Simulation summary

| compound | space group | theory | result |
|---|---|---|---|
| CuAlSe2 | R3m | PBEsol | volume of the unit cell (hexagonal axes, 12 atoms) 258.3 Å³ |
| Ag5PS4Cl2 | Amm2 | PET-OMAD-S (machine-learned potential) | volume of the unit cell (Z = 2) 493.2 Å³ |
| Be15CrO16 | P-4m2 | r²SCAN+U | volume of the unit cell 454.4 Å³; number of formula units Z 2 |
| RbKNaCuF6 | F-43m | r2SCAN | volume of the unit cell 564.8 Å³; number of formula units Z 4 |
| ZnSnO2 | P4mm | rev-vdW-DF2 | volume of the unit cell (4 atoms) 69.07 Å³ |
| Hf4C2AsSe | P-6m2 | r2SCAN | volume of the unit cell 126.6 Å³; number of formula units Z 1; volume per atom 15.83 Å³ |
| Au2HPSe4 | P1 | r2SCAN | volume of the unit cell (8 atoms) 204.5 Å³ |
| Th2B2C3 | Pnnm | r2SCAN | volume of the unit cell 192.1 Å³; number of formula units Z 2 |
| Ga7N2P3As2 | Imm2 | PBEsol | volume of the unit cell (28 atoms) 501.6 Å³ |
| cubic double perovskite Ba2FeMoO6 | - | PBE | volume of the unit cell 536.8 Å³; number of atoms in the cell 40 |
| Ni2AgPt4 | Imm2 | PBEsol | volume of the unit cell 197.0 Å³; number of formula units Z 2 |
| LiBaTlSb2 | I-4m2 | PBEsol | volume of the unit cell 299.6 Å³; number of formula units Z 2; volume per atom 29.96 Å³ |